Computed values

| Formula | Symmetry | Functional | Result |
|---|---|---|---|
| monoclinic CsRb5OTe2 | Cm, No. 8 | DFT (r2SCAN) | highest phonon frequency at q = 0 for the cell used in the calculation 258.0 cm^-1; mixing enthalpy with respect to P-3m1 Cs6OTe2 and P-3m1 Rb6OTe2 3.755 meV per atom |
| trigonal Ba3SrTaNbO9 | P3m1, No. 156 | SevenNet-0 (machine-learned potential) | highest phonon frequency at q = 0 for the cell used in the calculation 797.5 cm^-1 |
| monoclinic LuO2 | C2/m, No. 12 | DFT-PBEsol | highest phonon frequency at q = 0 for the cell used in the calculation 895.7 cm^-1 |
| AsTeCl | C2/m | PET-OMat-S+D3(BJ) (machine-learned potential) | highest phonon frequency at q = 0 for the cell used in the calculation 240.2 cm^-1 |
| trigonal K2LiInCl6 | P-3m1, No. 164 | DFT-PBEsol | highest phonon frequency at q = 0 for the cell used in the calculation 346.7 cm^-1 |
| monoclinic SrS2 | C2/c, No. 15 | DFT-PBEsol | highest phonon frequency at q = 0 for the cell used in the calculation 425.9 cm^-1 |
| cubic AlTe | Fm-3m, No. 225 | PET-MAD-S 1.6 (machine-learned potential) | highest phonon frequency at q = 0 for the cell used in the calculation 184.9 cm^-1 |
| monoclinic Be2HF3 | C2, No. 5 | hybrid DFT (HSE06) | highest phonon frequency at q = 0 for the cell used in the calculation 2033 cm^-1; mixing enthalpy with respect to I-42d BeH2 and I-42d BeF2 29.95 meV per atom |
| rhombohedral BaBiAsB2O7 | R3, No. 146 | MACE-MPA-0+D3(BJ) (machine-learned potential) | highest phonon frequency at q = 0 for the cell used in the calculation 1053 cm^-1 |
| BaIBr | F-43m | HSE06+D3 | highest phonon frequency at q = 0 for the cell used in the calculation 101.6 cm^-1; mixing enthalpy with respect to Fm-3m BaI2 and Fm-3m BaBr2 27.52 meV per atom |